According to HSE, the Ca–Li complex (CaGa–LiGa) in monoclinic gallium oxide (remark: shallow levels aren't counted) has a lowest stable charge of -3 e.

At the HSE level, the Ge–Ge complex (GeLa–GeLa) in hexagonal lanthanum oxide (remark: some electrons of Ge_La–Ge_La(-4) may be the host's own; Ge_La–Ge_La(-4) may not be converged; the host may rearrange around Ge_La–Ge_La(-4); shallow levels aren't counted) shows a lowest stable charge of -4 e.

According to HSE, the Ca–Cu complex (Ca_Al–Cu_i) in corundum (alumina) (remark: the host may rearrange around Ca_Al–Cu_i(-2); shallow levels aren't counted) has a lowest stable charge of -2 e.

According to HSE, the C–vacancy complex (CAs–VAs) in cubic boron arsenide (F-43m) (remark: C_As–v_As(-1) can rearrange into a lower defect; shallow levels aren't counted) has a lowest stable charge of -1 e.